Computed values

TlSn2Br5 (space group I4/mcm) by r2SCAN+rVV10 shifted to the HSE06 gap → refractive index at 589 nm (across c) 2.60, refractive index at 589 nm (along c) 2.47
K2NaI3 (space group Immm) by TASK → mean electron mass 0.39 electron masses
Ti3Ni2In3 (space group P-62m) by r2SCAN → nearest neighbours (Ti–Ni) 2.63 Å, nearest neighbours (Ni–In) 2.76 Å
In5NP4 (space group I-4) by GFN1-xTB (tight binding) → lowest optical phonon at the zone centre (negative if imaginary) 64.81 cm⁻¹
rutile GeO2, (Al_Ge–Ga_Ge) defect complex by PBE0 → binding energy (positive if they attract) (Al_Ge(0) + Ga_Ge(0) → Al_Ge–Ga_Ge(0)) 0.26 eV, binding energy (positive if they attract) (Al_Ge(0) + Ga_Ge(-1) → Al_Ge–Ga_Ge(-1)) 0.25 eV, binding energy (positive if they attract) (Al_Ge(-1) + Ga_Ge(-1) → Al_Ge–Ga_Ge(-2)) -0.36 eV
Y2Pd2Al (space group C2/c) by r2SCAN → elastic constant (C46) 5.6 GPa
Sc3RuC4 on ZnO(000-1) by r2SCAN with HSE06 band edges (remark: this method failed its lab check) → electron barrier -0.37 eV, hole barrier 2.87 eV
Ag3IrBr7 (space group Cm) by HSE06 → theoretical band gap 0.12 eV